TiZnCsCl6 [C2] by HSE06 -> calculated energy band gap 2.8 eV
V2RhSe4 [C2/m] by r2SCAN -> calculated energy band gap 0.0 eV
TbNbO4 [C2/c] by HSE06 (remark: 4f levels left out) -> calculated energy band gap 5.2 eV
Am3U2O10 [C2/m] by HSE06 -> calculated energy band gap 0.1 eV
TbBiO3 [R-3] by HSE06 (remark: 4f levels left out) -> calculated energy band gap 4.1 eV
Mn2VZrHf2Si4 [Cm], under uniaxial strain of +2.4% in the [010] direction, other dimensions fixed by HISS+SOC -> calculated energy band gap 0.0 eV
ordered Ge0.125Si0.875 [P3m1], (10-10) plane strained biaxially by -1.5%, remaining dimensions unchanged by HSE06 -> calculated energy band gap 0.8 eV
Cu3PSe2S2 [P-421m] by HSE06 -> calculated energy band gap 1.5 eV
AlInSrTe4 [P4/nbm] by LDA -> calculated energy band gap 0.7 eV
SmP5O14 [P21/c] by HSE06 (remark: 4f levels left out) -> calculated energy band gap 7.5 eV
TaVCu6Zn4 [I4/mmm], at 5 GPa by r²SCAN+SOC -> calculated energy band gap 0.0 eV
ordered GaP0.25As0.25Sb0.5 [Pmm2], under uniaxial strain of -1.5% in the [010] direction by HSE06 -> calculated energy band gap 0.7 eV
BiMo3 [Pm-3n] by HSEsol -> calculated energy band gap 0.0 eV
Al2CuRh2MnTi2 [P-4m2] by r2SCAN -> calculated energy band gap 0.0 eV
HgSnCs2Br6 [R-3] by evGW0@r²SCAN -> calculated energy band gap 1.2 eV
Ag3CsF6 [P1] by HSE06 -> calculated energy band gap 2.2 eV
epsilon-In2S3, under uniaxial strain of +0.75% in the [0001] direction by r²SCANh -> calculated energy band gap 1.6 eV; vs measured: unstrained In2S3 (β, I41/amd): band gap = 2.0 eV
CrW3ZrN5 [R3m] by PBEsol -> calculated energy band gap 0.0 eV
ZnCu2SiSe3S [Cm] by HSE06 -> calculated energy band gap 1.8 eV
RhNiTi2 [P4/mmm] by r2SCAN -> calculated energy band gap 0.0 eV
full-Heusler AlCo2Mn, biaxially strained by -1.6% in the (110) plane by v2-sregTM -> calculated energy band gap 0.0 eV
KLi2CeBr6 [R3] by HSE06 -> calculated energy band gap 4.8 eV
ZnMg2N2 [I4/mmm] by HSE06 -> calculated energy band gap 1.3 eV
BaGdAgSe2S [Cmcm] by HSE06 -> calculated energy band gap 2.1 eV